Calculated properties

Crystal, Symmetry, System, Functional, Remark, Result
cubic TcNa2O4, Fd-3m, -, HSE06, -, size of the largest magnetic moment inside any technetium atomic sphere 0.45 Bohr magnetons
trigonal Ga2InRbI8, P-3, -, r²SCAN+rVV10, -, E_hull 31 meV/atom; atomisation energy per atom 2.51 eV atom⁻¹; ρ 4.29 g/cm3; formation energy per atom including spin-orbit coupling -0.736 eV atom⁻¹
Li2TaNbO6, R3, at 600 K, r²SCAN, -, cutoff frequency for 50% of the phonon heat transport 77 cm⁻¹; cutoff frequency for 90% of the phonon heat transport 283 cm⁻¹
2-MnP4, -, "Se dopant on a P site, on the 2i (0.3, 0.65, 0.42) site", r²SCAN with HSE06 band edges, further charges may be stable, 0–0 transition energy for hole capture starting from charge state 0 1.11 eV; reorganization energy for hole capture by the q = 0 defect 0.31 eV; average phonon energy for hole capture in charge state 0 39 meV; lower limit on the Huang–Rhys factor for hole capture by a center of charge 0 7.8; classical barrier for nonradiative hole capture in charge state 0 0.53 eV; vertical emission energy for radiative hole capture by the 0 state 0.81 eV